DFT results

Compound & Space group & System & Method & κ_L,a [W/(m K)] & Phonon thermal conductivity along b [W/(m K)] & LTC along the c-axis [W/(m K)] \\
\hline
tetragonal ZnMg6CaO8 & P4/mmm & 300 K & DFT (r2SCAN) & 12 & 12 & 12 \\
orthorhombic cobalt sesquioxide & Pbca & 600 K & r²SCAN+U & 28 & 25 & 20 \\